formula & symmetry & system & method & αV/3 (300 K) [×10⁻⁶ K⁻¹] & Grüneisen parameter at 300 K & Cp at 300 K [J/(mol K)] & S at 298.15 K [J/(mol K)] & lab value \\
\hline
SrBaLi2P2 & Imm2 & - & PET-OMAD-S (machine-learned potential) & 14.08 & 1.058 & 137.82 & 191.04 & - \\
RhSi2 & Fm-3m & - & DFT (r2SCAN) & 7.935 & 1.664 & 67.65 & 77.94 & - \\
Mg4Se7O & R3 & - & DFT (PBEsol) & 12.54 & 1.107 & 278.9 & 398.2 & - \\
MgGePN & I212121 & - & PET-OMAD-S (machine-learned potential) & 6.126 & 0.764 & 81.20 & 86.24 & - \\
Pd2InCa & P4/mmm & - & PET-OMAD-S (machine-learned potential) & 18.73 & 2.362 & 100.20 & 166.72 & - \\
Sr & Im-3m & - & PET-OMAD-S (machine-learned potential) & 31.81 & 1.381 & 25.64 & 52.87 & Sr (Fm-3m): Grüneisen parameter 1.1 (298 K, approximate); Sr (fcc, Fm-3m): linear thermal expansion coefficient 22.5 10⁻⁶/K (293 K), standard entropy 12.5 cal/(mol K); Sr (α, Fm-3m): heat capacity 26.4 J/(mol K) (300 K) \\
YTi2Al9 & P-3m1 & - & DFT (PBEsol) & 12.49 & 1.643 & 275.8 & 290.4 & - \\
Zr & Fm-3m & - & DFT (PBEsol) & 7.356 & 1.135 & 25.48 & 43.14 & Zr (P63/mmc): standard entropy 38.41 J/(mol K); Zr (alpha, hcp, P63/mmc): linear thermal expansion coefficient 5.8 10⁻⁶/K (293 to 373 K); Zr (hcp, P63/mmc): Grüneisen parameter 0.9 (293 K); Zr (α, P63/mmc): heat capacity 25.2 J/(mol K) (300 K) \\
Y3La & Pm-3m & - & DFT (PBEsol) & 9.128 & 0.796 & 103.00 & 190.28 & - \\
half-Heusler TiPtSn & F-43m & - & DFT (r2SCAN) & 7.149 & 1.656 & 71.07 & 98.79 & - \\
thorite (ThSiO4) & - & - & DFT (r2SCAN) & 2.544 & 0.618 & 105.00 & 104.40 & linear thermal expansion coefficient 2.5 10⁻⁶/K (zircon structure, 298 to 773 K) \\
GaBN2 & P-4m2 & - & DFT (r2SCAN) & 3.705 & 1.082 & 56.16 & 39.312 & - \\
c-BN & - & - & DFT (r2SCAN) & 1.653 & 0.866 & 15.958 & 6.390 & linear thermal expansion coefficient 1.2 10⁻⁶/K (zinc blende, 300 K), heat capacity 14.9 J/(mol K) (cubic, 300 K); BN (phase not stated): standard entropy 14.8 J/(mol K) (298 K) \\
Pt2PdTe6 & R-3 & - & DFT (PBEsol) & 10.48 & 1.176 & 222.84 & 368.55 & - \\
wurtzite BeS & P63mc & - & DFT (PBEsol) & 5.575 & 0.767 & 36.20 & 30.52 & BeS (F-43m): heat capacity 34 J/(mol K) (298 K), standard entropy 34 J/(mol K) (298 K) \\
ZrRu3Si2 & P-3m1 & - & DFT (PBEsol) & 8.106 & 2.221 & 138.00 & 159.18 & - \\
AlMg2B6 & R-3m & - & PET-OMAD-S (machine-learned potential) & 7.029 & 1.116 & 143.37 & 101.61 & - \\
Ca3GaO & Pm-3m & - & DFT (r2SCAN) & 14.65 & 1.383 & 119.25 & 161.10 & - \\
CrVO4-type GaPO4 & - & - & DFT (r2SCAN) & 8.097 & 1.123 & 96.06 & 82.56 & GaPO4 (P3121): standard entropy 105 J/(mol K) (298 K); GaPO4 (alpha-quartz type, P3121): heat capacity 92.4 J/(mol K) (single crystal, 298 K); GaPO4 (high-cristobalite, F-43m): linear thermal expansion coefficient 7.17 10⁻⁶/K (powder, above the low-high cristobalite transition, high-temperature XRD) \\
Li2TaNbO6 & R3 & - & PET-OMAD-S (machine-learned potential) & 11.12 & 1.304 & 193.7 & 180.8 & - \\
CrMgO4 & Cmcm & - & DFT (r2SCAN) & 10.03 & 0.841 & 106.32 & 101.10 & - \\
AlIn3P4 & Cm & - & DFT (PBEsol) & 3.306 & 0.460 & 177.60 & 238.48 & - \\
γ-CuI & F-43m & external pressure of 1 GPa & DFT (LDA) & 9.914 & 1.134 & 48.78 & 85.16 & CuI (F-43m) at ambient pressure: linear thermal expansion coefficient 19.2 10⁻⁶/K, standard entropy 96.7 J/(mol K) (298 K); CuI (zincblende, F-43m) at ambient pressure: heat capacity 54 J/(mol K) \\
MgCdSe2 & Cm & - & PET-OMAD-S (machine-learned potential) & 2.781 & 0.275 & 94.44 & 157.48 & - \\